Simulation summary

SrCaNb2O6 (space group P4mm) | DFT-PBE | cell volume: 133.3 Å³ | number of atoms in the cell: 10
LiYRhSb (space group F-43m) | SevenNet-0 (machine-learned potential) | unit cell volume: 296.8 Å³ | number of formula units Z: 4
VCoGe (space group F-43m) | DFT (r2SCAN) | unit cell volume: 163.6 Å³ | number of atoms in the cell: 12 | volume per atom: 13.63 Å³
Ag4Cu3Ni2 (space group C2/m) | EAM (force field) | unit cell volume (18 atoms): 261.0 Å³
UAg2Ge2 (space group I4/mmm) | DFT-PBEsol | unit-cell volume: 188.5 Å³ | number of formula units Z: 2
ScAlCO (space group P3m1) | DFT (r2SCAN) | conventional cell volume: 46.40 Å³ | number of atoms in the cell: 4
Sr7In (space group Pnma) | DFT (r2SCAN) | unit-cell volume (32 atoms): 1649 Å³
MoAsP (space group Pmn2_1) | DFT (r2SCAN) | unit-cell volume: 106.0 Å³ | number of atoms in the cell: 6 | volume per atom: 17.67 Å³
Sr4RuN4 (space group C2/c) | DFT-PBEsol | conventional cell volume (36 atoms): 652.5 Å³ | volume per atom: 18.13 Å³
baddeleyite-type TaNO | DFT-PBE | cell volume: 130.0 Å³ | number of atoms in the cell: 12 | volume per atom: 10.83 Å³
YLuAl4C4 (space group P4/m) | DFT (r2SCAN) | unit cell volume (10 atoms): 150.1 Å³
K2Te (space group Fm-3m) | DFT-PBEsol | cell volume V: 531.4 Å³ | number of formula units Z: 4